Simulation summary

orthorhombic Sr4SiGeO8 in F222; RS-DDH; computed electronic band gap: 6.79 eV
α-ZnLi2GeS4; r²SCAN; compression modulus: 46 GPa
Mg3In2Cl8 in C2/m; r²SCAN+rVV10; energy above hull (E_hull): 38 meV per atom; E_coh per atom: 3.45 eV per atom; volumetric mass density: 2.79 g/cc
monoclinic Cu5Ba2F14 in C2/c; HSE06; largest sphere-integrated Cu moment magnitude: 0.82 μB
Pd7In in I4/mmm; PET-MAD-S 1.6 (machine-learned potential) (remark: without LO-TO splitting); ω_max(Γ): 210 cm⁻¹
tetragonal HgCs2Br2F2 in I4/mmm; r²SCAN+rVV10; shortest Hg–F bond length: 2.48 Å; shortest Hg–Br bond length: 2.61 Å; shortest Cs–F bond length: 3.10 Å
triclinic InSeS2 in P1; HSE06+D3(BJ); E_form: -0.41 eV per atom
tetragonal Ti4Sr3BaO12 in I4mm, v_Ti center, in the growth that favours it most; r²SCAN with HSE06 band edges (remark: further charges may be stable; By its imaginary polar vibration the perfect crystal would distort at 0 K, and these numbers are for the undistorted form); defect formation energy at mid-gap: 2.65 eV
CsDySiS4 in P212121; r²SCAN; na: 2.161; refractive index for light polarized along the b axis: 2.120; refractive index nc (E ∥ c): 1.953
amorphous hafnium oxide with a crystalline PtRu overlayer, with 7 interfacial O atoms per nm²; r²SCAN (remark: a learned potential made the glass; this method failed its lab check); effective gate work function φm,eff: 6.013 eV
orthorhombic SnLi2 in Cmcm; r²SCAN; compression modulus: 33 GPa
ZrSnO4 in C2/c; SevenNet-l3i5 (machine-learned potential); E_form: -2.43 eV per atom
orthorhombic Ag2RbAsS4 in I222; r²SCAN+rVV10; rubidium 4p occupation number per atom: 6.0; centroid of the occupied Rb 4p PDOS (E_VBM = 0): -10.81 eV; silver 4d occupation number per atom: 9.8; centroid of the occupied Ag 4d PDOS (E_VBM = 0): -3.85 eV; arsenic 4s occupation number per atom: 1.4; centroid of the occupied As 4s PDOS (E_VBM = 0): -13.98 eV
MgCdS2 in Pna21, (010) surface, 4.1 Å film; HSE06; computed electronic band gap: 3.90 eV
Y2O3-SiO2 glass (molar ratio 55:45); r²SCAN+rVV10 (remark: a learned potential made the glass); isochoric specific heat capacity from harmonic phonons at 500 K: 0.591 J/(g K); isochoric specific heat capacity from harmonic phonons at 600 K: 0.613 J/(g K)
orthorhombic dinickel germanide (001)/trigonal gallium phosphate (10-10) interface; r²SCAN+rVV10; minimum interfacial distance: 1.90 Å; potential step due to the interface dipole: 0.241 eV
Ga4BN4As in R3m, at 4 GPa; r²SCAN+rVV10; cell volume per atom: 12.0 A^3/atom
tetragonal NbTa2O6 in P42/mnm, Fe_Nb center, 1 in 4; PBEsol+DMFT; long-time d-shell moment in the paramagnet (maximum over sites): 3.904 μB; highest instantaneous on-site magnetic moment of the d electrons: 3.943 μB
rhombohedral Bi3Sb in R3m; vdW-DF-cx; volumetric mass density: 9.26 g/cc; Fermi-level density of states: 0.09 per eV per atom
trigonal ZrHfCN in P3m1, O_N center (site 1 of 3), 1 in 9; PBEsol; substitution energy E_sub: -1.39 eV
monoclinic MoO2Br2 in Cc; HSE06 + SOC; thermopower of the undoped material at 900 K assuming DOS-proportional scattering: -195 uV/K
orthorhombic NiMnLa2Ge4 in Amm2; r²SCAN; density of states at the Fermi level: 0.48 per eV per atom
hexagonal HgBaGe in P63/mmc; r²SCAN; volumetric mass density: 7.467 g/cc; average distance from each atom to its closest neighbor: 3.016 Å; cell parameter a: 4.707 Å; length of lattice vector c: 9.514 Å; average of the 3 shortest interatomic distances from the Ge site: 2.718 Å
monoclinic CrMn2Tl3F9 in C2/m; r²SCAN+U; mean Mn spin magnetic moment including the spin polarization it induces: 5 μB; mean Cr spin magnetic moment including the spin polarization it induces: 4 μB